First-principles data

ZnEu2P2 (#36) was studied in DFT-r2SCAN, where its wavelength at the reflectance minimum equals 720 nm and its reflectance R(λ_dip) equals 25 %.